With hybrid DFT (HSE06), we obtain for ordered Zn0.5Hg0.5Sn0.5Ge0.5P2 in I-4 a frequency of the highest optical mode at Γ in the computed cell of 386.8 cm-1 and a mixing energy relative to Hg2SnGeP4 and Zn2SnGeP4 in the I-4 structure of -3.627 meV/atom. With r2SCAN+U, we obtain for F3 O3 V2 in P1 an E_hull of 35 meV/atom and a crystallographic density D_x of 3.43 g/cc. With r2SCAN+U, we obtain for Ba1 O3 Pu1 in Pnma a first-neighbor distance r(Pu–O) of 2.23 angstrom and a first-neighbor distance r(Ba–O) of 2.73 angstrom. Calculations on Fe2 Ni1 V1 in P4/mmm (at 2.5 GPa) with DFT (r2SCAN) (remark: doubtful; without LO-TO splitting) yield a top zone-centre optical mode of 313 cm-1. Calculations on Fr1 Na2 P1 in Pmmn with r2SCAN+rVV10 yield a mean atomic volume of 31.9 Å³/atom. Calculations on In3AlNAs3 in Pmm2 (at 2 GPa) with hybrid DFT (HSE06) yield a softest optical mode frequency at q = 0 (negative if unstable) of 39.01 cm-1. Calculations on Cd2 Nd1 Pd1 in Cmcm with DFT (r2SCAN) yield an ε_2^inter(3 eV) of 11 and an ε_2^inter(5 eV) of 5.6. Calculations on Ce1 Mg1 in P4/mmm with DFT (r2SCAN) yield a bare conduction-electron plasma energy E_p of 2.83 eV, a smallest principal Drude plasma energy ħω_p of 2.74 eV, a first (lowest) plasmon energy of 10.85 eV, a negative of the ratio of the real to the imaginary part of the permittivity at 633 nm of 0.20, a fraction of incident sunlight absorbed by an opaque specimen of 41 % and a luminous transmittance T_lum for a 10 nm thin film of 29 %.